Computed values

crystal	symmetry	functional	remark	result
La2AgGa10	C2/m	PET-OMAD-S (machine-learned potential)	-	conventional cell volume 519.8 Å³; number of atoms in the cell 26
tetragonal Na₂BaSiS₄	I-42m	SCAN	-	conventional cell volume (16 atoms) 389.7 Å³; volume per atom 24.36 Å³
monoclinic PtSi₄P₂	Cm	HSE	-	conventional cell volume 239.7 Å³; number of formula units Z 2
orthorhombic NiIr₃Co₄	C222	HSE	doubtful: the cell isn't fully relaxed	conventional cell volume 204.9 Å³; number of atoms in the cell 16; volume per atom 12.81 Å³
hexagonal Mo₃InTe₃	P6₃/m	r²SCAN	-	conventional cell volume 367.1 Å³; number of atoms in the cell 14
orthorhombic K₂CuVSe₄	Fddd	r2SCAN+rVV10	-	conventional cell volume (Z = 8) 1711 Å³; volume per atom 26.73 Å³
cubic Fe₃IrN	Pm-3m	r²SCAN	-	conventional cell volume (5 atoms) 56.60 Å³; volume per atom 11.32 Å³
orthorhombic La₂NiCu₃	Pmm2	BEEF-vdW	-	conventional cell volume 126.1 Å³; number of atoms in the cell 6
tetragonal Mo₃O₇	I-4m2	GGA-PBEsol	-	conventional cell volume 242.0 Å³; number of atoms in the cell 20
tetragonal Ir₃Pt₄Cu	P4/mmm	HSE03	-	conventional cell volume (8 atoms) 114.9 Å³
orthorhombic Ni₄Pt₃	Immm	r²SCAN	-	conventional cell volume 178.9 Å³; number of atoms in the cell 14; volume per atom 12.78 Å³
RbMgBi	P4/nmm	B1WC	-	conventional cell volume (Z = 2) 209.2 Å³
Ti4MoCo3	P4/mmm	r²SCAN	-	conventional cell volume 111.7 Å³; number of atoms in the cell 8
Ta2CrMo	P4/mmm	GGA-PBEsol	-	conventional cell volume (4 atoms) 61.61 Å³
orthorhombic WMn	Cmm2	PET-OMat-S (machine-learned potential)	-	conventional cell volume (Z = 6) 166.6 Å³; volume per atom 13.88 Å³
WMo2C3	Cm	PET-OMat-S (machine-learned potential)	-	conventional cell volume (12 atoms) 125.5 Å³; volume per atom 10.46 Å³
Al7N4P3	R3m	PET-MAD-S 1.6 (machine-learned potential)	-	conventional cell volume (hexagonal axes) 593.3 Å³; number of atoms in the cell 42
trigonal Ag₃In₂	P-3m1	AM05	-	conventional cell volume 102.1 Å³; number of formula units Z 1
orthorhombic Hf₃Zr	Pmm2	r²SCAN	-	conventional cell volume 90.56 Å³; number of formula units Z 1
monoclinic KAgH₂O₂	Pm	SevenNet-0 (machine-learned potential)	-	conventional cell volume 91.25 Å³; number of formula units Z 1
hexagonal RbMo₃S₃	P6₃/m	r2SCAN+rVV10	-	conventional cell volume 305.6 Å³; number of formula units Z 2; volume per atom 21.83 Å³
ZrPdSn	F-43m	LDA	-	conventional cell volume (Z = 4) 244.2 Å³
Fe2P-type CoNiP	-	GGA-PBE	-	conventional cell volume 97.40 Å³; number of atoms in the cell 9; volume per atom 10.82 Å³
orthorhombic HfTaTi₂O₈	Pmmm	PET-OMat-S (machine-learned potential)	-	conventional cell volume (12 atoms) 139.4 Å³